Calculated properties

formula; space group; functional; C_V at 50 K [J/(mol K)]; C_V at 100 K [J/(mol K)]; C_V at 200 K [J/(mol K)]; C_V at 298 K [J/(mol K)]; C_V at 600 K [J/(mol K)]; C_V at 1000 K [J/(mol K)]
strontium aluminum tantalum oxide SrAlTaO5; C2/c, no. 15; DFT-r2SCAN; 24.0; 60.8; 115.2; 147.2; 182.4; 192.8
SrTeS3; Pna21, no. 33; r2SCAN+rVV10; 45.0; 80.5; 108.0; 116.5; 122.5; 124.0
potassium nickel fluoride K2Ni3F8; C2/m, no. 12; r2SCAN+U; 53; 139; 242; 281; 312; 320
barium manganese hafnium selenide Ba2MnHfSe5; Cmc21, no. 36; r2SCAN+rVV10; 99.0; 170.1; 207.9; 216.9; 222.3; 224.1